crystal; space group; functional; result
Al6NbTa; P4/mmm, No. 123; HISS; "unit cell volume 134.0 Å³; number of atoms in the cell 8; volume per atom 16.75 Å³"
C15 NbCo2; Fd-3m; DFT (PBEsol); "unit cell volume 292.3 Å³; number of atoms in the cell 24"
CdHf; P4/nmm, No. 129; DFT (PBEsol); unit cell volume (Z = 2) 82.48 Å³
Sc2BiNa3Te6; C2/m, No. 12; r2SCAN+rVV10; unit cell volume (Z = 2) 715.0 Å³